{"compound": "matlockite-type BaFCl", "space_group": "P4/nmm", "system": "+2.4% [001]/[110] shear strain", "method": "r2SCAN+D4", "remark": "without LO-TO splitting", "highest zone-center phonon frequency [cm⁻¹]": 287}
{"compound": "P2O2Se", "space_group": "I4/mmm", "method": "SevenNet-0 (machine-learned potential)", "remark": "without LO-TO splitting", "highest zone-center phonon frequency [cm⁻¹]": 465}
{"compound": "Pt2ZrIn", "space_group": "Fm-3m", "method": "r2SCAN", "remark": "has imaginary modes; without LO-TO splitting", "highest zone-center phonon frequency [cm⁻¹]": 164}
{"compound": "In5GaS8", "space_group": "I-4", "system": "-2% [110] uniaxial strain", "method": "r2SCAN", "remark": "doubtful: the cell's symmetry or starting geometry may have kept it from a lower structure; without LO-TO splitting", "highest zone-center phonon frequency [cm⁻¹]": 333}
{"compound": "C6H9N3S3", "space_group": "P63/m", "method": "r2SCAN+rVV10", "remark": "without LO-TO splitting", "highest zone-center phonon frequency [cm⁻¹]": 3136}
{"compound": "BaGe2P2", "space_group": "P42mc", "method": "r2SCAN", "remark": "without LO-TO splitting", "highest zone-center phonon frequency [cm⁻¹]": 361}
{"compound": "Li8PtO6", "space_group": "R-3", "method": "r2SCAN", "remark": "without LO-TO splitting", "highest zone-center phonon frequency [cm⁻¹]": 664}
{"compound": "NbHfTaC3", "space_group": "Imm2", "method": "PBEsol", "remark": "without LO-TO splitting", "highest zone-center phonon frequency [cm⁻¹]": 649}
{"compound": "NiPt5Cu4Ga2", "space_group": "C2/m", "method": "PBEsol", "remark": "without LO-TO splitting", "highest zone-center phonon frequency [cm⁻¹]": 242}
{"compound": "TaW4Nb", "space_group": "P-3m1", "method": "HSE06", "remark": "without LO-TO splitting", "highest zone-center phonon frequency [cm⁻¹]": 270}
{"compound": "In2ZrCl6", "space_group": "C2/m", "method": "PET-MAD-S 1.6 (machine-learned potential)", "remark": "doubtful; without LO-TO splitting", "highest zone-center phonon frequency [cm⁻¹]": 321}
{"compound": "MgTi2Rh", "space_group": "P4mm", "system": "at 6 GPa", "method": "r2SCAN", "remark": "without LO-TO splitting", "highest zone-center phonon frequency [cm⁻¹]": 331}
{"compound": "BaMnGa2Ge", "space_group": "P4/mmm", "system": "(100)-plane biaxial strain: +2.4%, cell clamped out of plane", "method": "r2SCAN", "remark": "without LO-TO splitting", "highest zone-center phonon frequency [cm⁻¹]": 308}
{"compound": "Ir3Ga2Al", "space_group": "P4/mmm", "system": "(001)-plane biaxial strain: +1.5%, cell clamped out of plane", "method": "PBEsol", "remark": "without LO-TO splitting", "highest zone-center phonon frequency [cm⁻¹]": 351}
{"compound": "AlAg3Cu4", "space_group": "Pmm2", "method": "PET-OMat-S (machine-learned potential)", "remark": "without LO-TO splitting", "highest zone-center phonon frequency [cm⁻¹]": 243}
{"compound": "hexagonal potassium bismuthide", "space_group": "P63/mmc", "method": "r2SCAN+rVV10", "remark": "without LO-TO splitting", "highest zone-center phonon frequency [cm⁻¹]": 130}
{"compound": "VCr7", "space_group": "I4/mmm", "method": "r2SCAN", "remark": "without LO-TO splitting", "highest zone-center phonon frequency [cm⁻¹]": 357}
{"compound": "CaSn2", "space_group": "P-3m1", "method": "HSE06", "remark": "without LO-TO splitting", "highest zone-center phonon frequency [cm⁻¹]": 167}
{"compound": "C10Br8N2", "space_group": "P21/c", "system": "at 2 GPa", "method": "rVV10", "remark": "without LO-TO splitting", "highest zone-center phonon frequency [cm⁻¹]": 2076}
{"compound": "IrPtGe4", "space_group": "P4/mmm", "method": "r2SCAN", "remark": "without LO-TO splitting", "highest zone-center phonon frequency [cm⁻¹]": 226}
{"compound": "CaMg2MnS4", "space_group": "I4/mmm", "method": "r2SCAN", "remark": "without LO-TO splitting", "highest zone-center phonon frequency [cm⁻¹]": 351}
{"compound": "RbO2Cl", "space_group": "C2/c", "method": "HSE06", "remark": "without LO-TO splitting", "highest zone-center phonon frequency [cm⁻¹]": 901}
{"compound": "NiCr2O4 (nickel chromite)", "space_group": "Ima2", "method": "r2SCAN+U", "remark": "without LO-TO splitting", "highest zone-center phonon frequency [cm⁻¹]": 685}
{"compound": "Hf3Si2", "space_group": "P4/mbm", "system": "-3% biaxial strain in the (110) plane", "method": "MACE-MPA-0 (machine-learned potential)", "remark": "without LO-TO splitting", "highest zone-center phonon frequency [cm⁻¹]": 400}